First-principles data

Ba₂PdH₄ [I4/mmm] by DFT (LDA) => unit cell volume 228.7 Å³, number of atoms in the cell 14, volume per atom 16.33 Å³
HfSc [Cmmm] by DFT-PBE => unit cell volume 92.86 Å³, number of formula units Z 2
CdCuO2 [P4/mmm] by DFT (LDA) => unit cell volume 43.70 Å³, number of formula units Z 1
HAsO3 [Cm] by r²SCAN+rVV10 => unit cell volume (Z = 4) 190.4 Å³